Computed values

rhombohedral ScBiSe$_{2}$Te (R3m, rhombohedral), 2D sheet, 1 layer by PBE+D3(BJ) → cleavage energy 0.5 J/m2
rhombohedral lithium iron fluoride LiFeF$_{6}$ (R$\bar{3}$, rhombohedral) by r2SCAN+U (remark: the magnetic order is undecided) → largest atomic moment 2.49 μB, magnetisation 0.00 T, lead of parallel spins over the best other order 0.0 meV per magnetic atom
orthorhombic scandium indium aluminum nitride Sc$_{2}$InAlN$_{4}$ (Pmm2, orthorhombic), neutral nitrogen vacancy (VN) (site 1 of 4), 32-atom cell, from the pure elements by PET-OMat-S (machine-learned potential) → formation energy 2.0 eV
orthorhombic Li$_{4}$SeBr$_{2}$ (Amm2, orthorhombic) by r2SCAN+D4 → volume 21 Å³/atom
ThRuAl (P-62m) by r²SCAN → density 9.89 g/cm³, energy above competing phases 23 meV/atom, cohesive energy 5.93 eV/atom, states at Fermi level 0.89 per eV per atom
cubic K$_{4}$Br$_{3}$F (Pm$\bar{3}$m, cubic) by GGA-PBEsol → volume 32 Å³/atom
orthorhombic titanium molybdenum silicide Ti$_{2}$MoSi$_{6}$ (Fddd, orthorhombic) by r²SCAN → formation energy -0.5 eV/atom
hexagonal rubidium hydrogen selenide (P6$_{3}$mc, hexagonal) by r²SCAN → formation energy -0.8 eV/atom